DFT results

PBEsol + SOC predicts that Pd$_{5}$SnSi (P4/mmm) has a dimensionless electron–phonon coupling (EPC) strength λ of 0.12, a percentage of the electron-phonon coupling constant λ from the three lowest branches of 35 %, a superconducting T$_{c}$ of 0.00 K, an anisotropic T$_{c}$ of 0.00 K, a phonon-enhanced Sommerfeld coefficient of 2.6 mJ/(K² mol of formula units) and an electronic density of states N(E$_{F}$) for both spin directions of 0.14 per eV per atom.
r²SCAN+rVV10 predicts that ordered SrSn$_{0.5}$Ge$_{0.5}$Se$_{2}$ (P2/m) (remark: has imaginary modes) has a maximum imaginary frequency in the phonon spectrum (given as negative) of -73 cm⁻¹, a maximum phonon frequency of 200 cm⁻¹ and a highest Γ-point LO phonon wavenumber of 200 cm⁻¹.
HSE06 + SOC gives electrons in BaMg3TiN4 (Cm) a thermoelectric power at 600 K and a carrier density of 1e+18 cm⁻³ of -721 uV/K, a thermoelectric power at 600 K and a carrier density of 1e+19 cm⁻³ of -523 uV/K, a thermoelectric power at 600 K and a carrier density of 1e+20 cm⁻³ of -328 uV/K and a thermoelectric power at 600 K and a carrier density of 1e+21 cm⁻³ of -150 uV/K.
r²SCAN+rVV10 predicts that C$_{5}$H$_{7}$Cl$_{2}$N$_{5}$ (Pnma) has a formation energy relative to the convex hull of 125 meV/atom, an atomization energy per atom of 4.57 eV atom⁻¹ and a D$_{calc}$ of 1.73 g/cm^3.
r²SCAN shifted to the HSE06 gap + SOC predicts that ordered Rb$_{0.5}$K$_{0.5}$PbF$_{3}$ (Amm2) has a direct optical absorption onset E$_{onset}$ at 1 μm⁻¹ of 4.36 eV, a calculated absorption threshold measured from the band-gap energy of 0.03 eV, a direct optical absorption onset E$_{onset}$ at 10 μm⁻¹ of 4.89 eV, a coefficient of direct absorption for 589 nm light of 0.00 per μm and a photovoltaic efficiency limit of a 0.5 μm film from direct optical transitions of 0.0 %.
r²SCAN+rVV10 predicts that the (100) surface of MoRe16OsAs42 (Cm) has a specific surface energy of 1.1 J/m^2.
r2SCAN gives Sc$_{2}$CuAl$_{3}$ (R$\bar{3}$m) a real dielectric function ε$_{1}$(633 nm) of -3.4 and an Im(ε) at 633 nm of 15.
RPBE predicts that LiPt$_{4}$CuZnAl (P4/mmm) (remark: −0.60 eV on another face) has a RPBE-calculated adsorption energy E$_{ads}$ for OH of -0.08 eV.